According to r²SCAN, ordered Cs₀.₈₇₅Rb₀.₁₂₅ in Fm3̄m, cubic has a unit cell volume (32 atoms) of 3831 Å³.

According to N12, HfN₄Ti₂V in I4/mmm, tetragonal (remark: not the ground state; doubtful) has a unit cell volume of 153.2 Å³, a number of formula units Z of 2 and a volume per atom of 9.573 Å³.

According to LDA+SOC, L12 Pd₃Ti has a unit cell volume (Z = 1) of 56.47 Å³.

At the GGA-PBE level, La₂O₅Te in P1̄, triclinic shows a cell volume (Z = 2) of 262.7 Å³ and a volume per atom of 16.42 Å³.

According to r²SCAN+rVV10, BaClS in Immm, orthorhombic has a conventional cell volume of 383.2 Å³, a number of atoms in the cell of 12 and a volume per atom of 31.93 Å³.

According to vdW-DF3-opt1, AlGaNSb in P4̄m2, tetragonal has a unit cell volume (8 atoms) of 148.9 Å³.

At the rSCAN level, AlCo₂Ta in P4/mmm, tetragonal shows a unit-cell volume of 50.13 Å³ and a number of formula units Z of 1.

According to HISS, CaPt₂ScTa in I4̄m2, tetragonal has a volume of the unit cell (Z = 2) of 214.7 Å³.

At the r²SCAN level, Co₄Ni₃Ru in Pmm2, orthorhombic (remark: doubtful) shows a conventional cell volume of 89.22 Å³ and a number of atoms in the cell of 8.

At the GGA-PBEsol level, GeMgSb₂Zn in P6̄m2, hexagonal shows a conventional cell volume of 257.7 Å³, a number of atoms in the cell of 10 and a volume per atom of 25.77 Å³.

At the GGA-PBE level, zinc-blende GeSi shows a unit-cell volume of 177.0 Å³ and a number of formula units Z of 4.

At the r²SCAN level, K3Sm2ErO6 in C2/m shows a volume of the unit cell (Z = 2) of 397.4 Å³.